Computed values

IrZn₃ in #194 by DFT (r2SCAN) => unit cell volume 108.9 Å³, number of formula units Z 2, volume per atom 13.61 Å³
FeNiCl6 in P-31m by r²SCAN+rVV10 => unit cell volume (8 atoms) 177.9 Å³
MoMnCo₆ in #38 by MACE-MPA-0 (machine-learned potential) => unit cell volume 182.8 Å³, number of atoms in the cell 16
CdI2-type MgI₂ by PBE+rVV10L => unit cell volume 105.0 Å³, number of formula units Z 1
V3Nb2Al in P4/mmm by TM => unit cell volume (6 atoms) 91.21 Å³
K₃InP₂ in #72 by DFT (r2SCAN) => unit cell volume 757.1 Å³, number of formula units Z 4, volume per atom 31.55 Å³
NbPd₂P₂ in #164 by PET-OMat-S (machine-learned potential) => unit cell volume 79.95 Å³, number of formula units Z 1
ordered Hf₀.₂₅Zr₀.₇₅Zn₂ in #156 by MACE-MPA-0 (machine-learned potential) => unit cell volume 200.8 Å³, number of atoms in the cell 12